Calculated properties

Within DFT (r2SCAN), GaRh$_{2}$Y [Fm$\bar{3}$m] is found to have a reflectance (450 nm) of 48 %, a reflectance (550 nm) of 40 %, a reflectance (633 nm) of 52 % and a reflectance (650 nm) of 57 %.

Mg4Pd2Ag3 [P-3m1] was studied in DFT (r2SCAN), where its reflectance (450 nm) equals 43 %, its reflectance (550 nm) equals 80 %, its reflectance (633 nm) equals 90 % and its reflectance (650 nm) equals 91 %.

Within DFT (r2SCAN), Sr2Mg6Sn3 [P-62m] is found to have a reflectance (450 nm) of 59 %, a reflectance (550 nm) of 54 %, a reflectance (633 nm) of 50 % and a reflectance (650 nm) of 50 %.

Within DFT (r2SCAN), LiMgPdSb [F$\bar{4}$3m] is found to have a reflectance (450 nm) of 51 %, a reflectance (550 nm) of 46 %, a reflectance (633 nm) of 44 % and a reflectance (650 nm) of 43 %.

BaNiP$_{2}$Rh [I$\bar{4}$m2] was studied in DFT (r2SCAN), where its reflectance (450 nm) equals 35 %, its reflectance (550 nm) equals 31 %, its reflectance (633 nm) equals 36 % and its reflectance (650 nm) equals 39 %.

Within DFT (r2SCAN), Al$_{2}$In$_{2}$Sr$_{3}$ [Immm] is found to have a reflectance (450 nm) of 45 %, a reflectance (550 nm) of 46 %, a reflectance (633 nm) of 51 % and a reflectance (650 nm) of 53 %.

Within DFT (r2SCAN), Mn$_{4}$NbW [F$\bar{4}$3m] is found to have a reflectance (450 nm) of 54 %, a reflectance (550 nm) of 57 %, a reflectance (633 nm) of 59 % and a reflectance (650 nm) of 59 %.

Within DFT (r2SCAN), Cu$_{4}$Mg$_{3}$P$_{4}$ [Immm] is found to have a reflectance (450 nm) of 45 %, a reflectance (550 nm) of 43 %, a reflectance (633 nm) of 37 % and a reflectance (650 nm) of 36 %.

Within r²SCAN+rVV10, SnIrSe4 [C2/m] is found to have a reflectance (450 nm) of 39 %, a reflectance (550 nm) of 35 %, a reflectance (633 nm) of 31 % and a reflectance (650 nm) of 30 %.

CoMnY [Imma] was studied in DFT (r2SCAN), where its reflectance (450 nm) equals 54 %, its reflectance (550 nm) equals 54 %, its reflectance (633 nm) equals 59 % and its reflectance (650 nm) equals 59 %.

CuMo$_{3}$Ti$_{4}$ [Pmmm] was studied in DFT (r2SCAN), where its reflectance (450 nm) equals 55 %, its reflectance (550 nm) equals 58 %, its reflectance (633 nm) equals 59 % and its reflectance (650 nm) equals 59 %.

Within DFT (r2SCAN), Au$_{4}$NbTi [P4/mmm] is found to have a reflectance (450 nm) of 47 %, a reflectance (550 nm) of 52 %, a reflectance (633 nm) of 50 % and a reflectance (650 nm) of 52 %.

MgPdAu6 [Fmmm] was studied in DFT (r2SCAN), where its reflectance (450 nm) equals 48 %, its reflectance (550 nm) equals 54 %, its reflectance (633 nm) equals 64 % and its reflectance (650 nm) equals 67 %.

CaPdZn$_{3}$ [Cmcm] was studied in DFT (r2SCAN), where its reflectance (450 nm) equals 66 %, its reflectance (550 nm) equals 76 %, its reflectance (633 nm) equals 78 % and its reflectance (650 nm) equals 78 %.

IrLa$_{2}$Ni$_{3}$Si$_{4}$ [P4mm] was studied in DFT (r2SCAN), where its reflectance (450 nm) equals 41 %, its reflectance (550 nm) equals 48 %, its reflectance (633 nm) equals 49 % and its reflectance (650 nm) equals 50 %.

Within DFT (r2SCAN), Ca$_{5}$In$_{6}$Sc [Immm] is found to have a reflectance (450 nm) of 60 %, a reflectance (550 nm) of 61 %, a reflectance (633 nm) of 61 % and a reflectance (650 nm) of 62 %.

Within DFT (r2SCAN), Al$_{3}$Fe$_{5}$ [Cmmm] is found to have a reflectance (450 nm) of 52 %, a reflectance (550 nm) of 52 %, a reflectance (633 nm) of 46 % and a reflectance (650 nm) of 46 %.

Within DFT (r2SCAN), Au$_{3}$Ga$_{2}$Zn$_{2}$ [C2/m] is found to have a reflectance (450 nm) of 68 %, a reflectance (550 nm) of 70 %, a reflectance (633 nm) of 73 % and a reflectance (650 nm) of 73 %.

VW5Mo6 [Immm] was studied in DFT (r2SCAN), where its reflectance (450 nm) equals 56 %, its reflectance (550 nm) equals 55 %, its reflectance (633 nm) equals 57 % and its reflectance (650 nm) equals 58 %.

YIn [Cmcm] was studied in DFT (r2SCAN), where its reflectance (450 nm) equals 35 %, its reflectance (550 nm) equals 44 %, its reflectance (633 nm) equals 44 % and its reflectance (650 nm) equals 46 %.

B$_{2}$CRh$_{2}$Y [I4/mmm] was studied in DFT (r2SCAN), where its reflectance (450 nm) equals 51 %, its reflectance (550 nm) equals 50 %, its reflectance (633 nm) equals 50 % and its reflectance (650 nm) equals 50 %.

Within DFT (r2SCAN), AgPd$_{2}$Zn$_{3}$ [P4/mmm] is found to have a reflectance (450 nm) of 47 %, a reflectance (550 nm) of 66 %, a reflectance (633 nm) of 79 % and a reflectance (650 nm) of 81 %.

IrMnRuTa [F$\bar{4}$3m] was studied in DFT (r2SCAN), where its reflectance (450 nm) equals 57 %, its reflectance (550 nm) equals 54 %, its reflectance (633 nm) equals 49 % and its reflectance (650 nm) equals 48 %.

GeHoLi [P$\bar{6}$2m] was studied in DFT (r2SCAN), where its reflectance (450 nm) equals 54 %, its reflectance (550 nm) equals 48 %, its reflectance (633 nm) equals 50 % and its reflectance (650 nm) equals 50 %.